{"compound": "AgC2O2", "space_group": "P2_1/c", "method": "r2SCAN+rVV10", "EFG Vzz (Ag) [×10²¹ V/m²]": 7.44, "asymmetry parameter η of the Ag EFG tensor": 1}
{"compound": "LaMg4In2", "space_group": "P42/mnm", "method": "r2SCAN meta-GGA", "EFG Vzz (Mg) [×10²¹ V/m²]": 0.56, "asymmetry parameter η of the Mg EFG tensor": 0.42, "magnitude of the Mg quadrupole coupling constant [MHz]": 2.69, "highest Mg NQR frequency [MHz]": 0.781, "EFG Vzz (In) [×10²¹ V/m²]": 8.20, "asymmetry parameter η of the In EFG tensor": 0.08}
{"compound": "PbAl2Cl8", "space_group": "C2/c", "method": "r2SCAN+rVV10", "EFG Vzz (Pb) [×10²¹ V/m²]": -9.21, "asymmetry parameter η of the Pb EFG tensor": 0.93, "EFG Vzz (Al) [×10²¹ V/m²]": -1.88, "asymmetry parameter η of the Al EFG tensor": 0.53, "magnitude of the Al quadrupole coupling constant [MHz]": 6.65, "highest Al NQR frequency [MHz]": 1.90}
{"compound": "HfTi7N8", "space_group": "Fm-3m", "method": "r2SCAN meta-GGA", "EFG Vzz (Hf) [×10²¹ V/m²]": 0.00}
{"compound": "AgGa2Al6", "space_group": "C2/c", "method": "r2SCAN meta-GGA", "EFG Vzz (Ag) [×10²¹ V/m²]": -3.49, "asymmetry parameter η of the Ag EFG tensor": 0.89, "EFG Vzz (Ga) [×10²¹ V/m²]": 3.11, "asymmetry parameter η of the Ga EFG tensor": 0.43, "magnitude of the Ga quadrupole coupling constant [MHz]": 12.9, "highest Ga NQR frequency [MHz]": 6.63}
{"compound": "TlBi2NbO6", "space_group": "R3", "method": "r2SCAN meta-GGA", "EFG Vzz (Tl) [×10²¹ V/m²]": 10.7, "asymmetry parameter η of the Tl EFG tensor": 0.00, "EFG Vzz (Nb) [×10²¹ V/m²]": 3.53, "asymmetry parameter η of the Nb EFG tensor": 0.00, "magnitude of the Nb quadrupole coupling constant [MHz]": 27.3, "highest Nb NQR frequency [MHz]": 4.55}
{"compound": "FeON", "space_group": "I4/mmm", "method": "r2SCAN meta-GGA", "EFG Vzz (N) [×10²¹ V/m²]": -4.04, "asymmetry parameter η of the N EFG tensor": 0.17, "magnitude of the N quadrupole coupling constant [MHz]": 2.00, "highest N NQR frequency [MHz]": 1.58}
{"compound": "KAgRe2O8", "space_group": "C2/m", "method": "r2SCAN meta-GGA", "EFG Vzz (Re) [×10²¹ V/m²]": -9.22, "asymmetry parameter η of the Re EFG tensor": 0.16, "magnitude of the Re quadrupole coupling constant [MHz]": 433, "highest Re NQR frequency [MHz]": 129}